Computed values

## C$_9$H$_{10}$O$_3$ (#4)
r2SCAN+rVV10 results
modulus of rigidity: 6.8 GPa
E-modulus: 17.2 GPa
transverse contraction ratio: 0.27
density ρ: 1.40 g/cm^3
incompressibility K: 11.9 GPa
universal anisotropy: 1.3

## Ta$_2$NbO$_7$F (#65), holes in the valence band
r2SCAN with spin–orbit coupling results
S at carrier concentration 1e+18 cm⁻³ and T = 600 K: 759 μV K⁻¹
S at carrier concentration 1e+19 cm⁻³ and T = 600 K: 560 μV K⁻¹
S at carrier concentration 1e+20 cm⁻³ and T = 600 K: 363 μV K⁻¹
S at carrier concentration 1e+21 cm⁻³ and T = 600 K: 170 μV K⁻¹

## SrCa2 (P4/nmm)
r2SCAN meta-GGA results
V$_{zz}$ at the Sr nucleus: -1.15 ×10²¹ V/m²
η of the EFG at Sr: 0.00
size of the Sr NMR quadrupolar coupling C$_Q$: 8.48 MHz
highest nuclear quadrupole resonance frequency of strontium: 1.41 MHz

## Cs$_3$PdF$_5$ (cesium palladium fluoride) (#127)
r2SCAN meta-GGA results
Bader partial charge averaged over Cs sites: 0.91 e
Bader partial charge averaged over Pd sites: 1.03 e
Bader partial charge averaged over F sites: -0.75 e

## Ba4CaZr5O15 (I-42m)
r2SCAN meta-GGA results
remark: has imaginary modes; without LO-TO splitting
highest-frequency Γ mode without LO–TO splitting: 807 cm-1

## Rb$_2$KTaSe$_4$ (rubidium potassium tantalum selenide) (#121)
r2SCAN+rVV10 results
enthalpy of formation: -1.30 eV per atom

## La-Fe-Al compound LaFeAl$_{11}$ (#12)
r2SCAN meta-GGA results
V$_{zz}$ at the La nucleus: -3.40 ×10²¹ V/m²
η of the EFG at La: 0.23
size of the La NMR quadrupolar coupling C$_Q$: 16.9 MHz
highest nuclear quadrupole resonance frequency of lanthanum: 3.61 MHz
V$_{zz}$ at the Fe nucleus: 1.43 ×10²¹ V/m²
η of the EFG at Fe: 0.33

## Pb$_4$SeS$_3$ (#65)
r2SCAN meta-GGA results
density ρ: 7.615 g/cm^3
mean NN distance: 2.995 angstrom
lattice constant a: 8.522 angstrom
lattice parameter b: 12.05 angstrom
unit cell dimension c: 4.262 angstrom
mean separation ⟨d⟩ between sulfur and its 6 closest neighbors: 3.001 angstrom

## AgAu3O4 (P-1), P-1 order with 57% unlike pairs
DFT (PBEsol) results
density of electronic states g(E) within roughly 0.4 eV on either side of the Fermi level: 0.372 states/eV per atom
ΔE relative to the P$\bar{1}$ ordered structure (46% unlike pairs): -0.596 meV per atom

## Nb3B3C (Cmcm), (001) surface, ending in Nb3B3C over Nb3B3C
r2SCAN meta-GGA results
E$_{vac}$ − E$_F$: 4.02 eV

## RhTeCl (C2/m)
r2SCAN+rVV10 results
geometric thickness of one layer (without vdW radii): 2.77 angstrom
interlayer distance in the bulk crystal: 5.72 angstrom
shortest interlayer contact: 3.68 angstrom

## La-Ni-In compound La$_2$Ni$_2$In (#55)
r2SCAN meta-GGA results
volume per atom: 22.9 Å³/atom